First-principles data

[phonons alone in PBEsol, with the spins held in order, at 300 K] Mn2Co4GeSi in R-3m: phonon-limited electron mean free path at 300 K = 12.3 nm, electron-phonon resistivity ρ_e-ph at T = 300 K = 11.46 μΩ cm